Q: What does r2SCAN+rVV10 give for AgCuCdAlSe₄ in I4̄?
A: The spectral width of the transparent region above the lowest plasmon frequency is 0.78 eV, the spectral width of the hyperbolic region is 0.00 eV, the C* is 11, the L* is 44, the CIELAB a* is 1 and the colour coordinate b* is -11.